Simulation summary

crystal; space group; system; theory; result
zinc-blende InSb; F-43m; O on Sb's site, in the growth that favours it most; r2SCAN+rVV10 with HSE06 band edges; "defect formation energy ΔH_D,q (q = -1, E_F = E_V) 2.63 eV; defect formation energy ΔH_D,q (q = -2, E_F = E_V) 3.63 eV"
wurtzite beryllium oxide; P6_3mc, No. 186; [1-100] axis strained uniaxially by -2.4%; DFT-HSE06; CBM effective mass 0.59 m_0
Sr5Pt2Zn5 intermetallic; C2/m, No. 12; -; DFT-r2SCAN; "orbital-resolved DOS at E_F for Sr 4d (eV⁻¹ per Sr atom) 0.70; orbital-resolved DOS at E_F for Pt 5d (eV⁻¹ per Pt atom) 0.16; orbital-resolved DOS at E_F for Zn 3d (eV⁻¹ per Zn atom) 0.006"
Pt2ZrGa intermetallic; Fm-3m, No. 225; -; DFT-r2SCAN; "orbital-resolved DOS at E_F for Pt 5d (eV⁻¹ per Pt atom) 0.37; orbital-resolved DOS at E_F for Zr 4d (eV⁻¹ per Zr atom) 0.69; orbital-resolved DOS at E_F for Ga 4s (eV⁻¹ per Ga atom) 0.061; orbital-resolved DOS at E_F for Ga 4p (eV⁻¹ per Ga atom) 0.38"
ordered Hf0.5Ti1.5P; I4mm, No. 107; (100) surface plane, 5.4 Å thick layer; DFT-HSE06; DOS near E_F (about ±0.2 eV) 0.642 states/eV per atom
C4H6AgN3O3S; P-1; electrons; HSE06+SOC; "(PF/τ)_max (300 K) 7.1 ×10¹⁰ W/(m K² s); (PF/τ)_max (600 K) 14 ×10¹⁰ W/(m K² s); (PF/τ)_max (900 K) 17 ×10¹⁰ W/(m K² s)"
Sb4GaNAs4; I-4, No. 82; -; DFT-r2SCAN; lowest zone-centre optic mode frequency (negative when imaginary) 56.57 cm^-1
RbLiBrCl; Cmcm, No. 63; -; r2SCAN+rVV10; ΔE_f -2.1 eV/atom